r2SCAN+rVV10 predicts that Cs3Ta2AsS11 (P21/c) has a mean Bader charge on cesium atoms of 0.84 e, a mean Bader charge on tantalum atoms of 2.10 e, a mean Bader charge on arsenic atoms of 0.79 e and a mean Bader charge on sulfur atoms of -0.68 e. HSE06+SOC predicts that InAl3Sb4 (P-43m) has an undoped conductivity σ divided by scattering time τ at 600 K of 1.6e-05 ×10¹⁸ per Ω m s and an undoped conductivity σ divided by scattering time τ at 900 K of 0.0021 ×10¹⁸ per Ω m s.